Computed values

Task: estimate the hybrid DFT (HSE06) result for AgCrTe2 (R3m).
Answer: smallest eigenvalue of the electron effective-mass tensor 0.70 m_e, maximum electron effective mass m*_e,max over all directions 2.3 m_e, n-type DOS effective mass 3.5 m_e, 300 K effective density of conduction-band states N_C 1.6e+20 cm⁻³, m_h* 0.48 m_e and effective mass of holes m_h along the lowest-mass direction 0.37 m_e